DFT results

crystal  symmetry  method  a-axis length [Å]  density ρ [g/cc]  mean nearest-neighbour distance [Å]  d_min(Hg–first shell) [Å]  longest Hg bond length in the first coordination shell [Å]
Na-Sr-Hg-Bi compound NaSrHgBi  F-43m  HSE  7.924  6.945  3.431  3.431  3.431